r²SCAN gives Cs2Co3Se4 (No. 72) a total spin moment of 0.00 μB per formula unit.
r2SCAN+U predicts that LiNbO3-type LiTaO3 has a net magnetisation per formula unit of 0.00 μ_B.
GGA-PBEsol predicts that Co4Pt5 (No. 139) has a magnetic moment of 9.15 μB per formula unit.
HSE predicts that orthorhombic-I ZrO2 (Pbca) has a total spin moment per formula unit of 0.00 μB.
GGA-PBE predicts that Zr5Ga3 (No. 193) has a magnetic moment per formula unit of 0.00 μB.
GGA-PBEsol gives RuFeAl2 (P4/mmm) (remark: doubtful; other calculations of this phase find no net moment) a total magnetic moment of 0.96 μB/formula unit.
r²SCAN gives β′-MoO3 (P21/c) a magnetic moment per formula unit of 0.00 μB.
BEEF-vdW gives L12 Ni3In a magnetic moment per formula unit of 0.70 μB.
GGA-PBE predicts that KFeVO4 (No. 82) has a net magnetisation per formula unit of 4.00 μ_B.
r²SCAN gives C6H5N3 (No. 33) a net magnetic moment of 0.00 μB per formula unit.
HSE gives rosiaite-type NiSb2O6 (P-31m) (remark: other calculations of this phase find no net moment) a magnetic moment of 2.00 μB/formula unit.
HSE gives M-type GdTaO4 (No. 15) (remark: other calculations of this phase find no net moment) a net magnetic moment of 7.00 μB/formula unit.
r2SCAN+U predicts that Sr5Co2Fe2O11 (No. 8) has a total magnetic moment of 0.00 μB/formula unit.
GGA-PBE predicts that MnFeCoNi9 (P4mm) (remark: another spin order may be lower) has a total magnetic moment per formula unit of 13.47 μB.
r²SCAN gives SrGe4N6 (Cm) a magnetic moment of 0.00 μB per formula unit.
optB88-vdW gives tetragonal CsO2 (I4/mmm) a magnetic moment of 1.00 μB per formula unit.
r²SCAN predicts that Ti5Co8Ir2In5 (I4/m) has a total spin moment of 0.00 μB per formula unit.
r²SCAN gives C5A3 (Ca5Al6O14) a net magnetic moment of 0.00 μB per formula unit.
PBE+U predicts that Co3PO7 (No. 160) has a magnetic moment of 0.00 μB/formula unit.
rSCAN predicts that Li3Fe3PdO8 (No. 166) (remark: another spin order may be lower) has a magnetic moment of 15.0 μB per formula unit.
r²SCAN predicts that Fe3GaAl2 (No. 123) has a magnetic moment of 0.00 μB/formula unit.
HSE06+D3 gives Ag2CdGeTe2Se2 (No. 5) a magnetic moment of 0.00 μB per formula unit.
AM05 predicts that VPd3 (R-3m) (remark: another spin order may be lower) has a total spin moment of 1.20 μB per formula unit.
r2SCAN+rVV10 gives NiTi2Te4 (No. 164) a magnetic moment of 0.00 μB/formula unit.
PBEsol+U gives BaMnO3 (No. 186) (remark: other calculations of this phase find no net moment) a magnetic moment of 3.0 μB per formula unit.
GGA-PBEsol gives CsCrFeP2 (No. 119) (remark: the magnetic order is undecided) a total magnetic moment per formula unit of 0.00 μB.
r2SCAN+rVV10 predicts that Be3InPS3 (R3m) has a magnetic moment of 0.00 μB per formula unit.
r²SCAN gives Mo2OsIrN (No. 51) a magnetic moment per formula unit of 0.00 μB.
r²SCAN gives MgFeAs (P4/nmm) a total magnetization of 0.00 μB per formula unit.
r²SCAN gives NbP2 (No. 36) a total spin moment of 0.00 μB per formula unit.
r²SCAN gives defect zinc-blende Si3P4 a net magnetisation per formula unit of 0.00 μ_B.
r²SCAN gives ScTc (No. 221) (remark: the magnetic order is undecided) a magnetic moment of 1.0 μB/formula unit.